formula, space group, case, method, E_surf [J/m²]
CrNiB3, Cmcm, (010) surface, r²SCAN, 2.0